First-principles data

* tetragonal LaIrP (lanthanum iridium phosphide) (#109): r²SCAN mean imaginary part of the interband dielectric function from 800 to 2500 nm 21